r²SCAN predicts that ZrSnPtTe6 [Cm] has a unit cell volume of 570.0 Å³ and a number of formula units Z of 2.
r²SCAN predicts that Na3BH4 [I-4m2] has a conventional cell volume of 277.4 Å³ and a number of atoms in the cell of 16.
r²SCAN gives KAgSeO4 [P31c] a unit cell volume of 248.6 Å³ and a number of formula units Z of 2.
MACE-MPA-0 (machine-learned potential) gives BaLaTi2O6 [P4/mmm] a conventional cell volume (Z = 1) of 127.7 Å³.
GGA-PBEsol gives SrRu2SiP [I4mm] (remark: doubtful: it relaxed to a cell whose proportions differ from the given one's by over 8%) a cell volume of 172.9 Å³ and a number of atoms in the cell of 10.
PW91 gives β-tin a cell volume of 115.6 Å³ and a number of atoms in the cell of 4.
LDA gives TiAuGa [F-43m] a unit cell volume (Z = 4) of 213.3 Å³ and a volume per atom of 17.77 Å³.
r²SCAN gives Nb2Mn3Fe [Ama2] a cell volume of 344.4 Å³ and a number of formula units Z of 4.
MACE-MPA-0 (machine-learned potential) predicts that Zn3CdHg2Se4Te2 [Cm] has a volume of the conventional unit cell of 698.0 Å³, a number of formula units Z of 2 and a volume per atom of 29.08 Å³.
r²SCAN gives Fe2Zn2OSe3 [C222] a volume of the conventional unit cell of 307.9 Å³ and a number of atoms in the cell of 16.
r²SCAN predicts that La4Ga2O9 cuspidine has a volume of the conventional unit cell of 980.4 Å³ and a number of formula units Z of 4.
MS-PBEl predicts that Sc2C3N6 [R-3c] has a unit-cell volume (hexagonal axes) of 924.6 Å³, a number of formula units Z of 6 and a volume per atom of 14.01 Å³.
r²SCAN gives MgOsH8 [I-42m] a volume of the unit cell of 170.4 Å³ and a number of formula units Z of 2.
GGA-PBEsol predicts that ordered Sc6IrTe1.5Se0.5 [P-6] has a unit cell volume (18 atoms) of 376.5 Å³.
OFR2 gives Nb2Si3C5 [P3m1] a cell volume (10 atoms) of 119.3 Å³.
r²SCAN gives In2Ga2Al3As7 [R3m] a conventional cell volume (hexagonal axes) of 1024 Å³ and a number of formula units Z of 3.